Simulation summary

We ran SCAN+rVV10 on tetragonal YOF (P4/nmm) and found that its unit cell volume (Z = 2) is 79.20 Å³ and its volume per atom is 13.20 Å³.
When Mn5Al (Cmmm) is calculated with r2SCAN, the unit cell volume is 165.6 Å³ and the number of atoms in the cell is 12.